Simulation summary

K3SbS3 in P2_13 by r2SCAN+rVV10 -> sulfur 3p band centre (filled states only, valence band top at zero) -1.28 eV
CsScGe2Br8 in P-3 by r2SCAN+rVV10 -> electron effective mass in the ab plane 2.5 m_0, me*[001] 20 m_0
B3Sb2P in Cmc2_1 by DFT (r2SCAN) -> average high-frequency dielectric constant 10.50, directionally averaged long-wavelength refractive index 3.240
Ba12V4O19(1 1 0) in C2/m, top layer Ba4O, then 2 O and, on the other side, top layer O, then 2 O by DFT (r2SCAN) -> avg. surface energy γs 0.65 J/m^2, directionally averaged mean tensile surface stress f 0.4 N/m
Sr2MgBiSb(1 3 0) in Cmc2_1, top layer Sr, then Mg, from the bulk band edges by r2SCAN+rVV10 -> surface electron affinity (EA) 2.17 eV
Sc4FeGa12 in Im-3m by DFT (r2SCAN) -> normalized volume derivative of the magnetic moment, (V/M)(dM/dV) 1.41, hydrostatic bulk modulus 91.9 GPa
PtSiGe in Imma by DFT (r2SCAN) -> density 9.611 g/cc, average nearest-neighbour interatomic distance 2.513 Å, lattice parameter a 5.860 Å, cell parameter along the b axis 11.98 Å, c lattice constant 5.824 Å
NdRh2P2 in P4/nmm by DFT (r2SCAN) -> neodymium 5d density of states at the Fermi energy per eV per neodymium atom 0.53, rhodium 4d density of states at the Fermi energy per eV per rhodium atom 0.53, phosphorus 3p density of states at the Fermi energy per eV per phosphorus atom 0.25